First-principles data

According to r2SCAN+rVV10, La6GeTe5 (C2/m) (remark: metallic, and in good metals electrons carry most of the heat) has a ratio of bulk modulus to shear modulus of 1.95, a speed of sound (longitudinal) of 3.94 km/s, a shear-wave speed c_s of 2.18 km/s, an average speed of sound of 2.43 km/s, a T_Debye of 224 K and a minimum lattice thermal conductivity of 0.45 W/m-K.
According to r2SCAN+rVV10, Ag2HgSnS4 (I-42m) has a ratio of bulk modulus to shear modulus of 4.86, a speed of sound (longitudinal) of 3.69 km/s, a shear-wave speed c_s of 1.48 km/s, an average speed of sound of 1.68 km/s, a T_Debye of 173 K and a minimum lattice thermal conductivity of 0.44 W/m-K.